Calculated properties

- monoclinic RbK2CeBr6 (P21/c): r2SCAN+U per-atom electron population of the occupied Rb(4p) states 6.0, mean energy of the filled rubidium 4p states measured from the valence band edge -10.36 eV, per-atom electron population of the occupied K(3p) states 6.0, mean energy of the filled potassium 3p states measured from the valence band edge -13.30 eV, per-atom electron population of the occupied Ce(5d) states 1.6, per-atom electron population of the occupied Ce(4f) states 1.2
- Ba2RhIrN2 (Pmmm): r²SCAN per-atom electron population of the occupied N(2p) states 4.2, DOS-weighted average of E − EF over occupied N 2p states -4.15 eV
- C5H5N3O4 (P21/c): r2SCAN+rVV10 per-atom electron population of the occupied C(2p) states 2.4, mean energy of the filled carbon 2p states measured from the valence band edge -5.20 eV, per-atom electron population of the occupied H(1s) states 0.6, mean energy of the filled hydrogen 1s states measured from the valence band edge -5.32 eV, per-atom electron population of the occupied O(2p) states 4.5, mean energy of the filled oxygen 2p states measured from the valence band edge -2.72 eV
- rhombohedral manganese hexafluorosilicate (R-3): r2SCAN+U per-atom electron population of the occupied Mn(3d) states 5.1, mean energy of the filled manganese 3d states measured from the valence band edge -1.18 eV, per-atom electron population of the occupied Si(3p) states 0.6, mean energy of the filled silicon 3p states measured from the valence band edge -6.49 eV, per-atom electron population of the occupied F(2p) states 5.7, mean energy of the filled fluorine 2p states measured from the valence band edge -4.22 eV
- cubic manganese gallate (Fd-3m): r2SCAN+U per-atom electron population of the occupied O(2p) states 5.0, mean energy of the filled oxygen 2p states measured from the valence band edge -3.46 eV
- CsUTeO6 (Imma): r²SCAN per-atom electron population of the occupied Te(5s) states 0.6, mean energy of the filled tellurium 5s states measured from the valence band edge -10.96 eV, per-atom electron population of the occupied Te(5p) states 1.2, mean energy of the filled tellurium 5p states measured from the valence band edge -7.01 eV, per-atom electron population of the occupied O(2p) states 4.8, mean energy of the filled oxygen 2p states measured from the valence band edge -3.81 eV
- cubic Sb5Se8 (F-43m): r2SCAN+rVV10 per-atom electron population of the occupied Sb(5s) states 1.9, DOS-weighted average of E − EF over occupied Sb 5s states -8.96 eV, per-atom electron population of the occupied Sb(5p) states 2.5, per-atom electron population of the occupied Se(4p) states 4.5, DOS-weighted average of E − EF over occupied Se 4p states -3.07 eV
- Ru2AlGe (Fm-3m): r²SCAN per-atom electron population of the occupied Ru(4d) states 7.6, DOS-weighted average of E − EF over occupied Ru 4d states -2.38 eV, per-atom electron population of the occupied Al(3p) states 1.9, DOS-weighted average of E − EF over occupied Al 3p states -4.29 eV, per-atom electron population of the occupied Ge(4s) states 1.1, DOS-weighted average of E − EF over occupied Ge 4s states -10.04 eV
- monoclinic Ba3MgW2O9 (C2): r2SCAN+U per-atom electron population of the occupied Ba(5p) states 5.9, mean energy of the filled barium 5p states measured from the valence band edge -12.51 eV, per-atom electron population of the occupied W(5d) states 3.3, mean energy of the filled tungsten 5d states measured from the valence band edge -5.25 eV, per-atom electron population of the occupied O(2p) states 5.1, mean energy of the filled oxygen 2p states measured from the valence band edge -4.25 eV
- hexagonal FrNiCl3 (P63/mmc): r2SCAN+U+rVV10 per-atom electron population of the occupied Ni(3d) states 8.3, mean energy of the filled nickel 3d states measured from the valence band edge -2.88 eV, per-atom electron population of the occupied Cl(3p) states 5.6, mean energy of the filled chlorine 3p states measured from the valence band edge -1.58 eV
- C21H18O7 (P1): r2SCAN+rVV10 per-atom electron population of the occupied C(2p) states 2.6, mean energy of the filled carbon 2p states measured from the valence band edge -5.49 eV, per-atom electron population of the occupied H(1s) states 0.6, mean energy of the filled hydrogen 1s states measured from the valence band edge -5.92 eV, per-atom electron population of the occupied O(2p) states 4.3, mean energy of the filled oxygen 2p states measured from the valence band edge -4.70 eV
- BaAg2Te2 (P-1): r2SCAN+rVV10 per-atom electron population of the occupied Ag(4d) states 9.9, mean energy of the filled silver 4d states measured from the valence band edge -4.13 eV, per-atom electron population of the occupied Ba(5p) states 6.0, mean energy of the filled barium 5p states measured from the valence band edge -13.60 eV, per-atom electron population of the occupied Te(5s) states 1.8, mean energy of the filled tellurium 5s states measured from the valence band edge -10.96 eV